DFT results

Formula	Space group	Functional	Formation energy per atom [eV per atom]
Co1 Ir4 Ru1	Cmc2_1, No. 36	DFT (r2SCAN)	0.02
Ge1 Sc1 Ta1	I4/mmm, No. 139	r2SCAN+rVV10	-0.66